Simulation summary

Crystal & Space group & Case & Functional & Result \\
\hline
Be2SeS & I-42d & holes & HSE06 + spin-orbit coupling & Seebeck coefficient at 600 K (doping 1e+18 per cm³) 625 μV/K; Seebeck coefficient at 600 K (doping 1e+19 per cm³) 428 μV/K; Seebeck coefficient at 600 K (doping 1e+20 per cm³) 241 μV/K; Seebeck coefficient at 600 K (doping 1e+21 per cm³) 102 μV/K \\
triclinic C$_{10}$H$_{9}$ClO$_{3}$ & P-1, #2 & - & r2SCAN+rVV10 shifted to the HSE06 gap & refractive index at long wavelengths 1.87; electronic permittivity 3.49; refractive index at 589 nm 1.99; birefringence at long wavelengths 0.579; birefringence at 589 nm 0.790; onset of direct absorption at 1 per μm 3.06 eV \\